DFT results

According to r2SCAN+rVV10, rhombohedral MoS₂ (R3̄m, no. 166) has a unit cell volume (hexagonal axes) of 176.1 Å³, a number of formula units Z of 3 and a volume per atom of 19.56 Å³. According to SevenNet-0 (machine-learned potential), trigonal B₃PSb₂ (P3m1, no. 156) has a unit cell volume (6 atoms) of 98.29 Å³. According to HSE, Cs2InP (Amm2) has a unit cell volume (8 atoms) of 339.5 Å³. According to r²SCAN, Ni3As (I-4) has a unit cell volume of 374.4 Å³ and a number of atoms in the cell of 32. According to GGA-PBEsol, orthorhombic SrYAuSe₃ (Cmcm, no. 63) has a unit cell volume (Z = 4) of 586.0 Å³ and a volume per atom of 24.42 Å³. According to SevenNet-l3i5 (machine-learned potential), trigonal SnO₂ (P3₁21, no. 152) has a unit cell volume of 162.1 Å³, a number of atoms in the cell of 9 and a volume per atom of 18.01 Å³. According to SCAN, defect chalcopyrite CdAl₂S₄ has a unit cell volume (14 atoms) of 315.4 Å³. According to GGA-PBE, orthorhombic KScHf₂O₆ (Amm2, no. 38) has a unit cell volume (20 atoms) of 280.0 Å³. According to r²SCAN, trigonal Sc₃NiZn₂ (P3̄m1, no. 164) has a unit cell volume (6 atoms) of 105.0 Å³. At the MACE-MPA-0 (machine-learned potential) level, tetragonal HfMn₃P₂ (I4mm, no. 107) shows a unit cell volume (12 atoms) of 162.3 Å³. According to MACE-MPA-0 (machine-learned potential), diamond-cubic Ge (Fd3̄m, no. 227) has a unit cell volume of 187.1 Å³, a number of atoms in the cell of 8 and a volume per atom of 23.38 Å³. At the vdW-DF2 level, monoclinic NiSiP₂ (C2, no. 5) shows a unit cell volume (Z = 2) of 145.7 Å³. According to GGA-PBEsol, Sr2CdAg4Ga3 (P-4m2) has a unit cell volume of 219.2 Å³ and a number of atoms in the cell of 10. According to rVV10, W2VSe4Te2 (P3m1) has a unit cell volume of 211.0 Å³ and a number of atoms in the cell of 9. At the GGA-PBEsol level, tetragonal Rb₂AgHoF₆ (I4/m, no. 87) shows a unit cell volume (20 atoms) of 362.7 Å³. At the r²SCAN level, tetragonal Y₂ZrSb₃ (I4/mmm, no. 139) shows a unit cell volume (12 atoms) of 336.0 Å³ and a volume per atom of 28.00 Å³. According to SevenNet-0+D3(BJ) (machine-learned potential), M'-YTaO₄ (P2/c, no. 13) has a unit cell volume of 148.9 Å³ and a number of atoms in the cell of 12. At the LDA level, trigonal MgZn₃S₃Se (P3m1, no. 156) shows a unit cell volume of 162.9 Å³ and a number of atoms in the cell of 8. According to r²SCAN, Y3LiNiCuAl3 (P-6) has a unit cell volume of 175.6 Å³ and a number of atoms in the cell of 9. According to r2SCAN+rVV10, rhombohedral K₂₄Mg₃AlI₃₂ (R3m, no. 160) has a unit cell volume (hexagonal axes) of 15960 Å³, a number of formula units Z of 6 and a volume per atom of 44.32 Å³. According to r2SCAN+D4, Hg2ZrCl5 (I4/m) has a unit cell volume (16 atoms) of 473.1 Å³ and a volume per atom of 29.57 Å³. At the r²SCAN level, L12 YAl₃ shows a unit cell volume (4 atoms) of 76.36 Å³. At the PET-MAD-S 1.6 (machine-learned potential) level, BiPTe (Pnma) shows a unit cell volume of 354.7 Å³, a number of formula units Z of 4 and a volume per atom of 29.56 Å³. According to r²SCAN, trigonal TlCrTe₂ (P3̄m1, no. 164) has a unit cell volume of 116.4 Å³, a number of atoms in the cell of 4 and a volume per atom of 29.10 Å³. According to GGA-PBE, FeSi-type RuSi (P213) has a unit cell volume (8 atoms) of 106.1 Å³. According to r²SCAN, orthorhombic YInN₂ (Pmma, no. 51) has a unit cell volume of 127.4 Å³, a number of atoms in the cell of 8 and a volume per atom of 15.93 Å³. According to PET-OMat-S (machine-learned potential), tetragonal Fe₂CoPd₂ (I4mm, no. 107) has a unit cell volume (10 atoms) of 131.8 Å³ and a volume per atom of 13.18 Å³. According to PET-OMat-S (machine-learned potential), cubic MoRuSi (F4̄3m, no. 216) has a unit cell volume of 195.7 Å³ and a number of formula units Z of 4. According to r2SCAN+rVV10, tetragonal CuInTe₂ (I4̄2d, no. 122) has a unit cell volume (Z = 4) of 476.8 Å³. At the r²SCAN level, antifluorite Rh₂P shows a unit cell volume (Z = 4) of 167.2 Å³. At the r²SCAN level, monoclinic Lu₁₆Zr₁₅TiO₅₆ (Cm, no. 8) shows a unit cell volume (176 atoms) of 2756 Å³. At the GGA-PBEsol level, monoclinic Ta₂SiGe₃ (C2, no. 5) shows a unit cell volume of 186.3 Å³ and a number of formula units Z of 2.